Computed values

Q: What does DFT (r2SCAN) give for TaNbSe3 (No. 11)?
A: The reflectivity (450 nm) is 38 %, the reflectivity (550 nm) is 38 %, the reflectivity (633 nm) is 37 % and the reflectivity (650 nm) is 37 %.

Q: What does DFT (r2SCAN) give for Ba2InGa3 (No. 69)?
A: The reflectivity (450 nm) is 45 %, the reflectivity (550 nm) is 31 %, the reflectivity (633 nm) is 31 % and the reflectivity (650 nm) is 38 %.

Q: What does DFT (r2SCAN) give for CsPtSn2 (No. 63)?
A: The reflectivity (450 nm) is 33 %, the reflectivity (550 nm) is 44 %, the reflectivity (633 nm) is 49 % and the reflectivity (650 nm) is 47 %.

Task: estimate the DFT (r2SCAN) result for MgGaSnS4 (Imma).
Answer: reflectivity (450 nm) 25 %, reflectivity (550 nm) 21 %, reflectivity (633 nm) 19 % and reflectivity (650 nm) 18 %

Q: What does DFT (r2SCAN) give for CeMo2Si2C (No. 123)?
A: The reflectivity (450 nm) is 49 %, the reflectivity (550 nm) is 50 %, the reflectivity (633 nm) is 53 % and the reflectivity (650 nm) is 53 %.

Q: What does DFT (r2SCAN) give for YAu3Zn9 (No. 12)?
A: The reflectivity (450 nm) is 53 %, the reflectivity (550 nm) is 61 %, the reflectivity (633 nm) is 71 % and the reflectivity (650 nm) is 73 %.

Q: What does DFT (r2SCAN) give for CaLa3Cu4 (No. 123)?
A: The reflectivity (450 nm) is 48 %, the reflectivity (550 nm) is 49 %, the reflectivity (633 nm) is 46 % and the reflectivity (650 nm) is 47 %.

Task: estimate the DFT (r2SCAN) result for GdRh2B2C (No. 139).
Answer: reflectivity (450 nm) 52 %, reflectivity (550 nm) 50 %, reflectivity (633 nm) 50 % and reflectivity (650 nm) 50 %

Task: estimate the DFT (r2SCAN) result for MoNiRu2 (No. 123).
Answer: reflectivity (450 nm) 71 %, reflectivity (550 nm) 70 %, reflectivity (633 nm) 72 % and reflectivity (650 nm) 72 %

Task: estimate the DFT (r2SCAN) result for TiV2 (No. 139).
Answer: reflectivity (450 nm) 48 %, reflectivity (550 nm) 51 %, reflectivity (633 nm) 50 % and reflectivity (650 nm) 50 %

Q: What does DFT (r2SCAN) give for Ba2Pt4AuSn3 (No. 115)?
A: The reflectivity (450 nm) is 46 %, the reflectivity (550 nm) is 54 %, the reflectivity (633 nm) is 57 % and the reflectivity (650 nm) is 57 %.

Q: What does DFT (r2SCAN) give for Sr2CuAuP2 (No. 187)?
A: The reflectivity (450 nm) is 45 %, the reflectivity (550 nm) is 45 %, the reflectivity (633 nm) is 42 % and the reflectivity (650 nm) is 40 %.